{"formula": "monoclinic NaPtO(SO4)", "sg": "C2/c", "xc": "r²SCAN shifted to the HSE06 gap", "direct absorption edge (α = 10 μm⁻¹) [eV]": 1.49, "ideal PCE at 0.5 μm absorber thickness (direct transitions only) [%]": 32.1}
{"formula": "double perovskite Eu2MgIrO6", "xc": "r2SCAN", "logarithmic volume derivative of the magnetic moment": 0.15, "modulus of hydrostatic compression [GPa]": 162}
{"formula": "triclinic C17H13N3O6", "sg": "P-1", "xc": "r²SCAN+rVV10", "E_above_hull [meV/atom]": 472, "atomization energy per atom [eV atom⁻¹]": 5.01, "ρ_calc [g/cm3]": 1.56}
{"formula": "tetragonal Rb2LiAuH6", "sg": "I4/mmm", "xc": "r2SCAN", "average electron effective mass [mₑ]": 0.96}
{"formula": "Ti8Ni3Pd", "sg": "P4/mmm", "xc": "r2SCAN", "closest Ti–Ni contact distance [angstrom]": 2.60, "closest Ti–Pd contact distance [angstrom]": 2.74}
{"formula": "tetragonal CrRh4", "sg": "I4/m", "xc": "r2SCAN", "unscreened intraband plasma energy [eV]": 6.61, "lowest bare plasma energy over all polarisations [eV]": 6.54, "lowest plasmon energy ħω_pl [eV]": 9.33, "localized surface plasmon resonance quality factor −ε_1/ε_2 at 633 nm": 0.63, "solar absorptance α_s (opaque) [%]": 24, "light transmittance τ_v of a 10 nm layer [%]": 10}
{"formula": "tetragonal YSc3Ru2", "sg": "P4/mmm", "case": "99Ru Mössbauer effect", "xc": "r2SCAN", "Ru Mössbauer shift δ (w.r.t. Ru metal) [mm/s]": -0.07, "Ru quadrupole coupling constant [mm/s]": 0.27, "electric field gradient (EFG) V_zz at ruthenium nuclei [×10²¹ V/m²]": 3.53, "η_Q(Ru)": 0.00}
{"formula": "monoclinic Li3Ag4Au4", "sg": "Cm", "xc": "OFR2", "remark": "doubtful: it includes the strain energy of another functional's geometry", "formation energy from the elements [eV atom⁻¹]": -0.27}
{"formula": "orthorhombic Rb2PtS2", "sg": "Immm", "xc": "HSE06+BSE", "first bright exciton energy E_X [eV]": 2.663}
{"formula": "monoclinic BaSrLaBiO6", "sg": "Pc", "xc": "r2SCAN", "u_rms(O) along a at 298 K [angstrom]": 0.105, "b-axis RMS displacement of O at 298 K [angstrom]": 0.103, "rms thermal displacement of O atoms parallel to c at 298 K [angstrom]": 0.105}
{"formula": "cubic MnCo2As", "sg": "Fm-3m", "xc": "r2SCAN", "logarithmic volume derivative of the magnetic moment": 0.17, "modulus of hydrostatic compression [GPa]": 196}
{"formula": "chalcopyrite ZnSnP2", "xc": "r²SCAN+rVV10", "volume [Å³ per atom]": 22.4}
{"formula": "Ba2CoIrGa6", "sg": "R-3m", "xc": "r2SCAN", "volume [Å³ per atom]": 21.4}
{"formula": "monoclinic Fe4B6O13", "sg": "Cm", "xc": "r²SCAN+U, with HSE06's ε∞", "total (electronic + ionic) dielectric constant": 7.7}
{"formula": "orthorhombic RhPtAl2", "sg": "Cmmm", "xc": "PBEsol", "volume [Å³ per atom]": 13.7}
{"formula": "Cu3Au-type TiPt3", "xc": "PBEsol", "reflectance R at λ = 589 nm [%]": 58.64, "refractive index at a wavelength of 589 nm": 5.016, "extinction coefficient at 589 nm": 3.510, "refractive index at a wavelength of 193 nm": 1.266, "extinction coefficient at 193 nm": 1.762}